Calculated properties

crystal, space group, case, method, static relative permittivity supplied to AMSET, effective PO phonon energy ħω_PO [meV]
triberyllium diphosphide, "P2_13, no. 198", "temperature: 300, bands: hse06, carriers: electrons, doping: 19", phonons at Γ and the response to a field (r²SCAN+rVV10), 18.1, 65
WAuCuTe4, "I222, no. 23", "temperature: 600, bands: hse06, carriers: holes, doping: 19", phonons at Γ and the response to a field (r²SCAN), 10.3, 14
cadmium tin diphosphide chalcopyrite, -, -, phonons at Γ and the response to a field (r²SCAN), 13.5, 38
Ti2Cu7NaSe8, "F-43m, no. 216", "temperature: 300, bands: hse06, carriers: electrons, doping: 19", phonons at Γ and the response to a field (r²SCAN), 9.2, 20